| crystal | space group | method | remark | result |
|---|---|---|---|---|
| NbKTe2 | P-6m2 | r²SCAN+rVV10 | - | net moment 0.00 μB per formula unit |
| IrNiCa | Imma | DFT-r2SCAN | - | magnetic moment 0.22 μB per formula unit |
| In3Co2Ag4Au3 | P3m1 | r²SCAN+rVV10 | another spin order may be lower | net magnetic moment per formula unit 3.78 μB |
| Sn2Au2Cs | I4/mmm | DFT-r2SCAN | - | total spin moment 0.00 μB/formula unit |
| Li2Ba4Cd3P6 | Cmcm | r²SCAN+rVV10 | - | net moment per formula unit 0.00 μB |
| FeMnZr | Imma | DFT-r2SCAN | - | net moment 3.62 μB per formula unit |
| AlBeCsTe3 | C2/c | r²SCAN+rVV10 | - | magnetic moment 0.00 μB per formula unit |
| PtSr2BaO6 | P2_1/c | DFT-r2SCAN | - | magnetic moment 2.0 μB per formula unit |
| La5Ge3 | P63/mcm | DFT-r2SCAN | - | total magnetic moment 1.38 μB/formula unit |
| HgVBr4 | C2/m | r²SCAN+D3(BJ) | not the ground state | total magnetic moment per formula unit 3.0 μB |
| IrTc | P-6m2 | DFT-r2SCAN | - | magnetic moment per formula unit 0.00 μB |
| Si2Se3 | C2 | DFT-r2SCAN | - | total spin moment per formula unit 0.00 μB |
| Pb15Nb2S3 | P-6m2 | r²SCAN+rVV10 | - | net moment per formula unit 0.00 μB |
| CrGeP2 | I-42d | DFT-PBE | - | magnetic moment per formula unit 0.00 μB |
| monoclinic yttrium nickelate | - | r²SCAN+U | - | magnetic moment 1.0 μB/formula unit |
| Rh2MnZr3 | P4/mmm | DFT-r2SCAN | - | magnetic moment 0.00 μB/formula unit |